DFT results

Mg3Zn4Al2 (C2/m) by DFT-r2SCAN -> unscreened Drude plasma frequency ħω_p 7.23 eV, minimum Drude plasma frequency over polarization directions 6.75 eV, lowest volume plasmon energy E$_{p}$ 12.70 eV, localized surface plasmon resonance quality factor −ε$_{1}$/ε$_{2}$ at 633 nm 0.71, solar absorptance α$_{s}$ (opaque) 21 %, fraction of daylight transmitted by a 10-nm-thick film 11 %
Cs3FeS4 (I4/mmm) by DFT-HSE06 (remark: not the ground state) -> average volume per atom 36.5 A^3/atom
orthorhombic Ca$_{2}$AgAu$_{2}$Zn (Ibam, No. 72) by DFT-r2SCAN -> imaginary dielectric function ε$_{2}$ (interband only) at 0.5 eV 56, imaginary dielectric function ε$_{2}$ (interband only) at 0.75 eV 31, imaginary dielectric function ε$_{2}$ (interband only) at 1 eV 19, imaginary dielectric function ε$_{2}$ (interband only) at 1.25 eV 23, imaginary dielectric function ε$_{2}$ (interband only) at 1.5 eV 26, imaginary dielectric function ε$_{2}$ (interband only) at 2 eV 16
RbHgTlCl6 (P312), neutral Tl interstitial, 27-atom cell by DFT-r2SCAN -> maximum atomic displacement in the host lattice 0.316 Å
tetragonal MgGaAlSe$_{4}$ (I$\bar{4}$, No. 82) by r²SCAN+rVV10 -> electron eff. mass (ab plane) 0.24 mₑ, m$_{e}$*[001] 0.31 mₑ
SrScP, (100) surface slab, about 10 Å thick (on the ordered crystal's own axes), with Zr for the outermost Sc by DFT-HSE06 -> E$_{vac}$ − E$_{F}$ 3.35 eV
monoclinic Sn$_{2}$Ge$_{3}$SSe$_{4}$ (Cm, No. 8), neutral germanium vacancy ($\mathrm{V_{Ge}}$) (site 1 of 3), 30-atom cell by DFT-HSE06 -> computed HOMO-LUMO gap 0.000 eV
KVAsI6 (P312) by DFT-HSE06 -> computed E$_{g}$ 2.54 eV
tetragonal Al$_{2}$SeS$_{2}$ (I4$_{1}$md, No. 109), electron carriers by HSE06 + SOC -> thermoelectric power at 600 K and a carrier density of 1e+18 cm⁻³ -460 μV K⁻¹, thermoelectric power at 600 K and a carrier density of 1e+19 cm⁻³ -266 μV K⁻¹, thermoelectric power at 600 K and a carrier density of 1e+20 cm⁻³ -104 μV K⁻¹
hexagonal Bi$_{2}$Si$_{3}$O$_{9}$ (P6$_{3}$/m, No. 176), bismuth-site ruthenium ($\mathrm{Ru_{Bi}}$), 1 in 4 by DFT-r2SCAN (remark: doubtful: the run may have ended in a false, metastable or unconverged electronic or spin state) -> ΔE$_{sub}$ 3.81 eV
rhombohedral InSiTe (R$\bar{3}$m, No. 166) by r²SCAN+rVV10 -> average volume per atom 29.8 A^3/atom
hexagonal Ni$_{3}$Sn by OFR2 -> formation energy per atom -0.16 eV per atom; vs measured: formation enthalpy = -93.8 kJ/mol (LT, 298 K)